When DyPaN2Se in I4mm, No. 107 is calculated with r2SCAN, the mean electron mass is 1.60 m_e.

When Mg2MnTi3S8 (magnesium manganese titanium sulfide) in R-3m, No. 166 is calculated with r2SCAN, the elastic constant (C11) is 125 GPa, the elastic constant (C12) is 55.3 GPa, the elastic constant (C13) is 55.2 GPa, the elastic constant (C33) is 137 GPa, the elastic constant (C44) is 20.2 GPa and the elastic constant (C14) is 9.6 GPa.